First-principles data

CoPuBr6 (C2/m) by r2SCAN+U+rVV10 shifted to the HSE06 gap -> refractive index at 589 nm (along b) 2.10, refractive index at 589 nm (along a) 2.11, refractive index at 589 nm (along c) 2.56
ScInS3 (Cmc2_1), Mg_{Sc} by r2SCAN+rVV10 with HSE06 band edges -> transition level above valence band (+1/0) 0.06 eV, transition level below conduction band (+1/0) 2.61 eV, transition level above valence band (0/-1) 0.24 eV, transition level below conduction band (0/-1) 2.43 eV
BaSrAl4O8 (Imm2) by DFT (r2SCAN) -> energy above hull 0.0 meV/atom, cohesive energy 6.26 eV/atom, density 3.95 g/cm³
KNiAu3C6N6 (P312) by PBEsol+DMFT -> largest lasting moment of a d shell in the paramagnet 1.767 μB, largest instantaneous moment of a d shell 1.848 μB
FeC6Ge2N6 (P-3), constrained to the FeC6Sn2N6 lattice by HSE06+BSE -> energy of the lowest bright exciton 4.309 eV, refractive index at 589 nm with excitons 2.103
IrCu8 (I4/mmm) by DFT (r2SCAN) -> shear modulus 57.5 GPa, Young's modulus 156 GPa, Poisson ratio 0.36, density 10.9 g/cm³, hydrostatic bulk modulus 181 GPa, universal anisotropy index 2.4
ZnGaAsPo(21-30) surface (P6_3mc) by DFT (r2SCAN) -> surface energy 0.35 J/m²
CuIr3 (Cmmm), ε_[100] = -1.2%, uniaxial by DFT (r2SCAN) -> density of states within about 0.2 eV of the Fermi level 1.423 states/eV per atom, mean Fermi velocity 3.458 10⁵ m/s, energy relative to the unstrained cell 2.196 meV/atom, uniaxial stress, positive in tension -4.405 GPa